First-principles data

Ba2GaO4 (space group I4/mmm) by HSEsol => volume of the unit cell (Z = 2) 206.2 Å³, volume per atom 14.73 Å³
BiHfPd (space group I4mm) by PBE => volume of the unit cell 133.7 Å³, number of atoms in the cell 6
CIn2V2 (space group P-3m1) by r2SCAN => volume of the unit cell 78.45 Å³, number of formula units Z 1
beta-cristobalite-type GeO2 (space group I-42d) by HSE06 => volume of the unit cell (Z = 4) 198.9 Å³, volume per atom 16.58 Å³
CoNiPtRu3 (space group P4mm) by AM05 => volume of the unit cell 75.31 Å³, number of formula units Z 1
MoTi2 (space group I4/mmm) by r2SCAN+SOC => volume of the unit cell 98.63 Å³, number of atoms in the cell 6, volume per atom 16.44 Å³
GeRu5V2 (space group Pbam) by r2SCAN => volume of the unit cell (16 atoms) 215.0 Å³, volume per atom 13.44 Å³
delta1-MoN by PBEsol => volume of the unit cell 19.80 Å³, number of formula units Z 1
AlAuS2 (space group C2) by LDA => volume of the unit cell 326.0 Å³, number of formula units Z 4
In4SbPBi2 (space group I-4) by BLYP => volume of the unit cell 611.7 Å³, number of formula units Z 2
NPSe (space group I212121) by LDA => volume of the unit cell (12 atoms) 222.2 Å³
EuHo2O4 (space group Pnma) by PBE+U => volume of the unit cell (Z = 4) 411.6 Å³
HfMnRhRu (space group F-43m) by OFR2 => volume of the unit cell (Z = 4) 241.5 Å³, volume per atom 15.09 Å³
FeNi4Pt3 (space group Immm) by PBEsol => volume of the unit cell 198.9 Å³, number of atoms in the cell 16, volume per atom 12.43 Å³
Ca15CdGe16O48 (space group Cm) by r2SCANh => volume of the unit cell (Z = 2) 1640 Å³, volume per atom 10.25 Å³
wurtzite BiGa by PBEsol => volume of the unit cell 126.6 Å³, number of formula units Z 2